| Compound | Symmetry | Method | Result |
|---|---|---|---|
| Pb2IrO4 | I4/mmm | PBEsol | unit-cell volume (14 atoms) 195.2 Å³ |
| SrLaPt2Zn2 | P-3m1 | r2SCAN | unit cell volume 138.3 Å³; number of atoms in the cell 6 |
| orthorhombic Cs₂PbSi | #63 | PBEsol | unit cell volume (16 atoms) 660.0 Å³; volume per atom 41.25 Å³ |
| rhombohedral Na₂PbSnF₆ | #146 | r2SCAN | unit cell volume (hexagonal axes) 475.8 Å³; number of formula units Z 3 |
| tetragonal ZrTiNi₄Al₂ | #123 | PET-OMat-S (machine-learned potential) | volume of the unit cell 108.1 Å³; number of atoms in the cell 8 |
| purple plague (AuAl₂) | #225 | MACE-MPA-0 (machine-learned potential) | volume of the conventional unit cell (12 atoms) 222.6 Å³; volume per atom 18.55 Å³ |
| B2 MgAg | #221 | PBEsol | cell volume V 35.66 Å³; number of atoms in the cell 2; volume per atom 17.83 Å³ |
| orthorhombic MnNiZnCd₅ | #38 | PBEsol | conventional cell volume 274.9 Å³; number of atoms in the cell 16 |
| orthorhombic WMoS₄ | #38 | HSE06+D3(BJ) | volume of the unit cell 203.6 Å³; number of atoms in the cell 12; volume per atom 16.97 Å³ |
| tetragonal Hf₂Zr₃Zn | #123 | MS-B86bl | volume of the conventional unit cell (Z = 1) 128.2 Å³; volume per atom 21.36 Å³ |
| trigonal LuCuBiI | #156 | PET-OMat-S+D3(BJ) (machine-learned potential) | volume of the conventional unit cell 117.0 Å³; number of atoms in the cell 4; volume per atom 29.25 Å³ |
| monoclinic Cr₃MnO₈ | #8 | r2SCAN+rVV10 | conventional cell volume 258.2 Å³; number of formula units Z 2 |